DFT results

Within r2SCAN, Ru2Si2Th (No. 139) is found to have a unit cell volume of 172.6 Å³, a number of formula units Z of 2 and a volume per atom of 17.26 Å³. wurtzite GaP was studied in PBE, where its conventional cell volume (Z = 2) equals 83.56 Å³ and its volume per atom equals 20.89 Å³. Within PW91, Ge4Pb (No. 119) is found to have a volume of the conventional unit cell of 556.4 Å³ and a number of atoms in the cell of 20. La2PI2 (P-3m1) was studied in vdW-DF3-opt2, where its unit cell volume equals 173.0 Å³ and its number of atoms in the cell equals 5.